Calculated properties

- monoclinic Li2NiMoO4 [No. 13]: r²SCAN+U unit cell volume (16 atoms) 150.4 Å³, volume per atom 9.400 Å³